First-principles data

SnZrMg in P4/nmm | MACE-MPA-0 (machine-learned potential) | unit cell volume 133.6 Å³ | number of formula units Z 2
copper(II) fluoride in Pbca | r2SCAN+rVV10 (remark: not the ground state) | unit cell volume 127.4 Å³ | number of formula units Z 4
Mn4CrS5 in C2221 | r2SCAN+rVV10 | unit cell volume 828.8 Å³ | number of atoms in the cell 40
Mg2Pb in Fm-3m | PET-OMAD-S (machine-learned potential) | unit cell volume (12 atoms) 318.1 Å³ | volume per atom 26.51 Å³
ReMo2AuBi4O16 in P2 | r²SCAN | unit cell volume 697.0 Å³ | number of atoms in the cell 48 | volume per atom 14.52 Å³
CdAg2GeO4 in Pmn21 | r²SCAN | unit cell volume (Z = 2) 237.8 Å³
MgZrRuRh in P-43m | r²SCAN | unit cell volume 258.2 Å³ | number of formula units Z 4
AlBNSb in P3m1 | r²SCAN | unit cell volume (4 atoms) 58.10 Å³
TaCoNi2O6 in R3 | GGA-PBEsol | unit cell volume (hexagonal axes, Z = 3) 298.6 Å³
Zn4Ag3Cu in P4/mmm | r²SCAN | unit cell volume 117.9 Å³ | number of formula units Z 1 | volume per atom 14.74 Å³
TaHfPd2Se6 in Cm | r2SCAN+rVV10 | unit cell volume 454.8 Å³ | number of formula units Z 2
Ni6Mg3Si2 in Im-3m | r²SCAN | unit cell volume (44 atoms) 586.5 Å³
SnInAg in P63mc | r²SCAN | unit cell volume 146.5 Å³ | number of atoms in the cell 6
SnPt4Ba2Sb3 in P-4m2 | r²SCAN | unit cell volume 242.4 Å³ | number of formula units Z 1
ilmenite-type MgGeO3 in R-3 | PET-OMAD-S (machine-learned potential) | unit cell volume (hexagonal axes, 30 atoms) 293.7 Å³
aluminum phosphate in P21 | PET-MAD-S 1.6 (machine-learned potential) | unit cell volume (12 atoms) 185.1 Å³